Simulation summary

| Compound | Symmetry | System | Functional | Remark | Result |
|---|---|---|---|---|---|
| cubic GaIn3O6 | Ia-3, cubic | electron transport | HSE06+SOC | - | highest power factor over relaxation time (300 K) 2.0 ×10¹⁰ W/(m K² s); highest power factor over relaxation time (600 K) 5.5 ×10¹⁰ W/(m K² s); highest power factor over relaxation time (900 K) 9.9 ×10¹⁰ W/(m K² s) |
| monoclinic BaO8P2Si | C2/m, monoclinic | p-type carriers | r²SCAN+SOC | - | highest power factor over relaxation time (300 K) 16 ×10¹⁰ W/(m K² s); highest power factor over relaxation time (600 K) 26 ×10¹⁰ W/(m K² s); highest power factor over relaxation time (900 K) 33 ×10¹⁰ W/(m K² s) |
| kesterite-type CZGSe | - | electron transport | HSE06+SOC | - | highest power factor over relaxation time (300 K) 4.2 ×10¹⁰ W/(m K² s); highest power factor over relaxation time (600 K) 13 ×10¹⁰ W/(m K² s); highest power factor over relaxation time (900 K) 24 ×10¹⁰ W/(m K² s) |
| chalcopyrite InGaP2 | I-42d | electrons | HSE06+SOC | - | highest power factor over relaxation time (with a coefficient of at least 100 microvolt per K, 300 K) 1.3 ×10¹⁰ W/(m K² s) |
| monoclinic S6SnTe2 | C2/m, monoclinic | p-type carriers | HSE06+SOC | - | highest power factor over relaxation time (300 K) 25 ×10¹⁰ W/(m K² s); highest power factor over relaxation time (600 K) 47 ×10¹⁰ W/(m K² s); highest power factor over relaxation time (900 K) 66 ×10¹⁰ W/(m K² s) |
| orthorhombic Na2PdSe2 | Cmc2_1, orthorhombic | p-type carriers | r²SCAN+SOC | The undoped crystal's own electrons and holes change the coefficient by 10 μV/K or more up to 10¹⁹ per cm³ at 900 K, and the second set's often at heavier doping and lower temperature too. Those values, of which some even have their sign reversed, hang on the gap, and on giving electrons and holes the same relaxation time. r2SCAN usually makes a gap too narrow. HSE06 gives these bands a gap of 1.54 eV | highest power factor over relaxation time (300 K) 11 ×10¹⁰ W/(m K² s); highest power factor over relaxation time (600 K) 36 ×10¹⁰ W/(m K² s); highest power factor over relaxation time (900 K) 52 ×10¹⁰ W/(m K² s) |
| SiSe | Cmc21 | electrons | HSE06+SOC | - | highest power factor over relaxation time (with a coefficient of at least 100 microvolt per K, 900 K) 31 ×10¹⁰ W/(m K² s) |
| triclinic Ge7Si9 | P1, triclinic | p-type carriers | r²SCAN+SOC | The undoped crystal's own electrons and holes change the coefficient by 10 μV/K or more up to 10¹⁹ per cm³ at 900 K, and the second set's often at heavier doping and lower temperature too. Those values hang on the gap, and on giving electrons and holes the same relaxation time. r2SCAN usually makes a gap too narrow. HSE06 gives these bands a gap of 1.00 eV | highest power factor over relaxation time (300 K) 11 ×10¹⁰ W/(m K² s); highest power factor over relaxation time (600 K) 34 ×10¹⁰ W/(m K² s); highest power factor over relaxation time (900 K) 59 ×10¹⁰ W/(m K² s) |
| monoclinic AlCaLiN2 | P2_1/c, monoclinic | electron transport | HSE06+SOC | - | highest power factor over relaxation time (300 K) 15 ×10¹⁰ W/(m K² s); highest power factor over relaxation time (600 K) 40 ×10¹⁰ W/(m K² s); highest power factor over relaxation time (900 K) 63 ×10¹⁰ W/(m K² s) |
| rhombohedral InMg2O6Ta | R3, rhombohedral | p-type carriers | HSE06+SOC | - | highest power factor over relaxation time (300 K) 21 ×10¹⁰ W/(m K² s); highest power factor over relaxation time (600 K) 37 ×10¹⁰ W/(m K² s); highest power factor over relaxation time (900 K) 39 ×10¹⁰ W/(m K² s) |
| Ag3TaTe4 | P-43m | holes | HSE06+SOC | - | highest power factor over relaxation time (with a coefficient of at least 100 microvolt per K, 300 K) 6.4 ×10¹⁰ W/(m K² s) |
| trigonal Cu2GeS4Sr | P3_221, trigonal | p-type carriers | r²SCAN+SOC | - | highest power factor over relaxation time (300 K) 4.7 ×10¹⁰ W/(m K² s); highest power factor over relaxation time (600 K) 10 ×10¹⁰ W/(m K² s); highest power factor over relaxation time (900 K) 15 ×10¹⁰ W/(m K² s) |
| tetragonal BiCa4SSb | I4mm, tetragonal | p-type carriers | HSE06+SOC | - | highest power factor over relaxation time (with a coefficient of at least 100 microvolt per K, 300 K) 3.0 ×10¹⁰ W/(m K² s) |
| rhombohedral Al3Ba3P5 | R-3c, rhombohedral | electron transport | r²SCAN+SOC | - | highest power factor over relaxation time (300 K) 6.2 ×10¹⁰ W/(m K² s); highest power factor over relaxation time (600 K) 7.8 ×10¹⁰ W/(m K² s); highest power factor over relaxation time (900 K) 8.8 ×10¹⁰ W/(m K² s) |
| tetragonal Cd3Mg2Se5 | I-4m2, tetragonal | electron transport | HSE06+SOC | - | highest power factor over relaxation time (300 K) 1.6 ×10¹⁰ W/(m K² s); highest power factor over relaxation time (600 K) 4.4 ×10¹⁰ W/(m K² s); highest power factor over relaxation time (900 K) 7.8 ×10¹⁰ W/(m K² s) |
| orthorhombic BeHg2Te3 | Cmc2_1, orthorhombic | electron transport | r²SCAN+SOC | The undoped crystal's own electrons and holes change the coefficient by 10 μV/K or more up to 10¹⁸ per cm³ at 900 K, and the second set's often at heavier doping and lower temperature too. Those values hang on the gap, and on giving electrons and holes the same relaxation time. r2SCAN usually makes a gap too narrow. HSE06 gives these bands a gap of 0.93 eV | highest power factor over relaxation time (with a coefficient of at least 100 microvolt per K, 300 K) 0.99 ×10¹⁰ W/(m K² s); highest power factor over relaxation time (with a coefficient of at least 100 microvolt per K, 600 K) 11 ×10¹⁰ W/(m K² s) |
| cubic Ba2BiDyO6 | Fm-3m, cubic | electron transport | DFT-HSE06 | - | highest power factor over relaxation time (300 K) 9.3 ×10¹⁰ W/(m K² s); highest power factor over relaxation time (600 K) 27 ×10¹⁰ W/(m K² s); highest power factor over relaxation time (900 K) 46 ×10¹⁰ W/(m K² s) |
| LiBaP | P63/mmc | electrons | r²SCAN+SOC | - | highest power factor over relaxation time (300 K) 15 ×10¹⁰ W/(m K² s); highest power factor over relaxation time (600 K) 43 ×10¹⁰ W/(m K² s); highest power factor over relaxation time (900 K) 76 ×10¹⁰ W/(m K² s) |
| monoclinic Al3InN4 | Cm, monoclinic | electron transport | HSE06+SOC | - | highest power factor over relaxation time (300 K) 2.1 ×10¹⁰ W/(m K² s); highest power factor over relaxation time (600 K) 5.8 ×10¹⁰ W/(m K² s); highest power factor over relaxation time (900 K) 10 ×10¹⁰ W/(m K² s) |
| double perovskite calcium magnesium tungstate | - | electron transport | r²SCAN+SOC | - | highest power factor over relaxation time (300 K) 12 ×10¹⁰ W/(m K² s); highest power factor over relaxation time (600 K) 21 ×10¹⁰ W/(m K² s); highest power factor over relaxation time (900 K) 22 ×10¹⁰ W/(m K² s) |
| monoclinic As4HfNi2Pd2Ti2 | Pm, monoclinic | p-type carriers | r²SCAN+SOC | The undoped crystal's own electrons and holes change the coefficient by 10 μV/K or more up to 10²⁰ per cm³ at 300 K, up to 10²¹ at 600 K and up to 10²¹ at 900 K, and the second set's often at heavier doping and lower temperature too. Those values, of which some even have their sign reversed, hang on the overlap, and on giving electrons and holes the same relaxation time. r2SCAN can close a real gap. HSE06 gives these bands no gap | highest power factor over relaxation time (300 K) 6.9 ×10¹⁰ W/(m K² s); highest power factor over relaxation time (600 K) 6.0 ×10¹⁰ W/(m K² s); highest power factor over relaxation time (900 K) 3.2 ×10¹⁰ W/(m K² s) |
| CoAuSe2 | R-3m | holes | HSE06+SOC | - | highest power factor over relaxation time (300 K) 2.6 ×10¹⁰ W/(m K² s); highest power factor over relaxation time (600 K) 9.5 ×10¹⁰ W/(m K² s); highest power factor over relaxation time (900 K) 19 ×10¹⁰ W/(m K² s) |
| rutile platinum(IV) oxide | - | electron transport | HSE06+SOC | - | highest power factor over relaxation time (with a coefficient of at least 100 microvolt per K, 300 K) 2.6 ×10¹⁰ W/(m K² s) |
| monoclinic Ba3Mg2Sb4 | C2/m, monoclinic | p-type carriers | r²SCAN+SOC | The undoped crystal's own electrons and holes change the coefficient by 10 μV/K or more up to 10²⁰ per cm³ at 300 K, up to 10²⁰ at 600 K and up to 10²⁰ at 900 K, and the second set's often at heavier doping and lower temperature too. Those values, of which some even have their sign reversed, hang on the overlap, and on giving electrons and holes the same relaxation time. r2SCAN can close a real gap. HSE06 gives these bands no gap | highest power factor over relaxation time (300 K) 2.7 ×10¹⁰ W/(m K² s); highest power factor over relaxation time (600 K) 3.6 ×10¹⁰ W/(m K² s) |
| arsenopyrite-type RhP2 | P21/c | holes | r²SCAN+SOC | The undoped crystal's own electrons and holes change the coefficient by 10 μV/K or more up to 10¹⁹ per cm³ at 600 K and up to 10¹⁹ at 900 K, and the second set's often at heavier doping and lower temperature too. Those values hang on the gap, and on giving electrons and holes the same relaxation time. r2SCAN usually makes a gap too narrow. HSE06 gives these bands a gap of 0.81 eV | highest power factor over relaxation time (300 K) 21 ×10¹⁰ W/(m K² s); highest power factor over relaxation time (600 K) 52 ×10¹⁰ W/(m K² s); highest power factor over relaxation time (900 K) 83 ×10¹⁰ W/(m K² s) |
| orthorhombic InLaSe2 | Amm2, orthorhombic | p-type carriers | r²SCAN+SOC | The undoped crystal's own electrons and holes change the coefficient by 10 μV/K or more up to 10¹⁸ per cm³ at 300 K, up to 10¹⁹ at 600 K and up to 10²⁰ at 900 K, and the second set's often at heavier doping and lower temperature too. Those values hang on the gap, and on giving electrons and holes the same relaxation time. r2SCAN usually makes a gap too narrow. HSE06 gives these bands a gap of 0.32 eV | highest power factor over relaxation time (with a coefficient of at least 100 microvolt per K, 300 K) 3.7 ×10¹⁰ W/(m K² s); highest power factor over relaxation time (with a coefficient of at least 100 microvolt per K, 600 K) 14 ×10¹⁰ W/(m K² s); highest power factor over relaxation time (with a coefficient of at least 100 microvolt per K, 900 K) 34 ×10¹⁰ W/(m K² s) |
| defect-spinel aluminium sulphide | - | p-type carriers | r²SCAN+SOC | - | highest power factor over relaxation time (300 K) 15 ×10¹⁰ W/(m K² s); highest power factor over relaxation time (600 K) 21 ×10¹⁰ W/(m K² s); highest power factor over relaxation time (900 K) 23 ×10¹⁰ W/(m K² s) |
| alpha-sodium aluminium hydride | - | electron transport | HSE06+SOC | - | highest power factor over relaxation time (with a coefficient of at least 100 microvolt per K, 300 K) 22 ×10¹⁰ W/(m K² s) |
| Ag2Ga2GeO6 | C2/m | electrons | HSE06+SOC | - | highest power factor over relaxation time (300 K) 2.7 ×10¹⁰ W/(m K² s); highest power factor over relaxation time (600 K) 7.5 ×10¹⁰ W/(m K² s); highest power factor over relaxation time (900 K) 14 ×10¹⁰ W/(m K² s) |
| monoclinic AsCdSbSn | Cc, monoclinic | p-type carriers | r²SCAN+SOC | The undoped crystal's own electrons and holes change the coefficient by 10 μV/K or more up to 10¹⁹ per cm³ at 300 K, up to 10¹⁹ at 600 K and up to 10²⁰ at 900 K, and the second set's often at heavier doping and lower temperature too. Those values, of which some even have their sign reversed, hang on the gap, and on giving electrons and holes the same relaxation time. r2SCAN usually makes a gap too narrow. HSE06 gives these bands a gap of 0.09 eV | highest power factor over relaxation time (300 K) 5.1 ×10¹⁰ W/(m K² s); highest power factor over relaxation time (600 K) 19 ×10¹⁰ W/(m K² s); highest power factor over relaxation time (900 K) 38 ×10¹⁰ W/(m K² s) |
| orthorhombic O5Sr2Zn3 | Immm, orthorhombic | electron transport | HSE06+SOC | - | highest power factor over relaxation time (with a coefficient of at least 100 microvolt per K, 900 K) 12 ×10¹⁰ W/(m K² s) |
| carobbiite (potassium fluoride) | - | electron transport | HSE06+SOC | - | highest power factor over relaxation time (300 K) 3.1 ×10¹⁰ W/(m K² s); highest power factor over relaxation time (600 K) 8.6 ×10¹⁰ W/(m K² s); highest power factor over relaxation time (900 K) 16 ×10¹⁰ W/(m K² s) |